Calculated properties

Zr5Ni2Ir (I4/mcm, #140)
functional: r2SCAN
unscreened plasma energy of the conduction electrons: 2.11 eV
minimum principal-axis bare plasma energy ħω_p,min: 1.83 eV
lowest plasmon excitation energy: 16.69 eV
quasi-static Q_LSPR (−ε_1/ε_2) at 633 nm: 0.10
solar energy absorption of an opaque layer: 39 %
luminous transmittance T_lum for a 10 nm thin film: 22 %

BiInO3 (Pna21), interstitial In
functional: r2SCAN with HSE06 band edges
remark: further charges may be stable
zero-phonon line for hole capture in charge state +1: 2.34 eV
lattice relaxation energy for hole capture by the +1 charge state: 0.76 eV
mean phonon energy ħω for hole capture at q = +1: 51 meV
lower bound on the HR factor for hole capture at charge +1: 14.9
classical barrier height E_b for nonradiative h⁺ capture at q = +1: 0.81 eV
PL band maximum ħω_max for radiative capture of a VBM hole in charge state +1: 1.57 eV

Sr3Ag4Zn2 (C2/m, #12)
functional: r2SCAN
absorption cross section per unit volume of a small sphere in water from 400 to 700 nm: 28 μm²/μm³
absorption cross section per unit volume of a small sphere in water from 700 to 1350 nm: 7.8 μm²/μm³

V3GaC (Cmcm, #63)
functional: r2SCAN
highest lattice vibrational frequency: 699 1/cm
average phonon frequency: 317 1/cm
Debye characteristic temperature from the first moment of the phonon spectrum: 607 K
maximum phonon gap: 278 1/cm
energy of zero-point lattice vibrations: 58.9 meV atom⁻¹
constant-volume specific heat capacity at 298 K: 0.429 J/g·K